Computed values

Q: What does HSE06 give for tetragonal Zn4TeSe2S in I-42m?
A: The mean atomic volume is 23.6 Å^3/atom.

Q: What does r²SCAN+U give for monoclinic ZnMn3O6 in P2_1/c?
A: The hole eff. mass (13° from bc-plane normal) is 3.4 mₑ, the hole effective mass at 13 degrees from the crystallographic c direction is 7.0 mₑ and the hole mass along the b-axis is 8.9 mₑ.

Task: estimate the r²SCAN result for orthorhombic Ca3Al11 in Immm.
Answer: partial DOS of Ca 3d states at EF per eV and Ca atom 0.34 and partial DOS of Al 3p states at EF per eV and Al atom 0.25

Task: estimate the HSE06 result for tetragonal CuCmOTe in P4/nmm.
Answer: computed minimum direct band gap 2.32 eV and computed band-gap energy (incl. SOC) 1.99 eV

Q: What does r²SCAN give for monoclinic Y4GaTe3(121) in P2/c?
A: The r²SCAN adsorption energy E_ads of molecularly adsorbed NH3 is -1.09 eV.

Task: estimate the r²SCAN+rVV10 result for tetragonal HfZrCN in P4mm.
Answer: density of states within about 0.4 eV of the Fermi energy 0.225 states/eV per atom

Q: What does HSE06 give for the Si_Hf-La_Hf complex in monoclinic hafnium(IV) oxide (remark: some electrons of La_Hf–Si_Hf(-3) may be the host's own; some electrons of Si_Hf(-2) may be the host's own)?
A: The pair binding energy for EF at the CBM (energy cost of separating the pair) is 0.03 eV.

Task: estimate the r²SCAN result for GeSi4C5 in P3m1.
Answer: directionally averaged hole effective mass (harmonic mean) 0.548 mₑ

Task: estimate the r²SCAN result for orthorhombic Y6RhZn5 in Cmmm.
Answer: unscreened free-electron (Drude) plasma energy 3.33 eV, smallest principal value of unscreened ħω_p 2.93 eV, ħω of the lowest plasmon 12.65 eV, solar absorptance of an opaque sample 45 %, luminous transmittance of a 10 nm thick film 33 % and width of the hyperbolic frequency range 0.00 eV

Q: What does r²SCAN give for La3FeAl3Ge2 in P-62m?
A: The average Bader volume of La is 22.7 Å3, the average Bader volume of Fe is 21.6 Å3, the average Bader volume of Al is 18.2 Å3 and the average Bader volume of Ge is 29.2 Å3.

Q: What does HSE06 give for Ge 3d5/2 in rhombohedral Ge4TeSe3 in R3m?
A: The core-electron binding energy (CEBE) measured from the VB top is 29.64 eV.

Task: estimate the PET-OMAD-S (machine-learned potential) result for rhombohedral KRb2Cu3P2 in R-3m.
Answer: heat of formation -0.26 eV/atom

Task: estimate the r²SCAN result for cubic Ca4Al6O12S in I-43m (remark: signs depend on the cell's orientation).
Answer: NLO coefficient d14 -0.56 pm/V

Task: estimate the r²SCAN with HSE06 band edges result for Tb on In's site in Cu2InAlS4 in I-42m (in the growth that favours it most).
Answer: defect formation energy at the valence band maximum (q = 0) 0.81 eV

Task: estimate the r²SCAN+rVV10 result for tetragonal Rb2BiInTe4 in I-42m.
Answer: electric field gradient Vzz at Rb 3.42 ×10²¹ V/m², η of the EFG at Rb 0.48, magnitude of e²qQ/h at the Rb site 11.1 MHz, position of the highest-frequency peak in the rubidium NQR spectrum 5.74 MHz, electric field gradient Vzz at Bi 0.46 ×10²¹ V/m² and η of the EFG at Bi 0.00

Q: What does r²SCAN+rVV10 give for cubic NaAu3HfTe4 in P-43m?
A: The mean Bader charge on sodium atoms is 0.83 e, the mean Bader charge on gold atoms is -0.34 e, the mean Bader charge on hafnium atoms is 1.76 e and the mean Bader charge on tellurium atoms is -0.39 e.